{"formula": "ZrTe3 on 3C-SiC(001)", "xc": "r2SCAN with HSE06 band edges", "remark": "this method failed its lab check", "electron Schottky barrier [eV]": -0.12, "hole Schottky barrier [eV]": 2.35}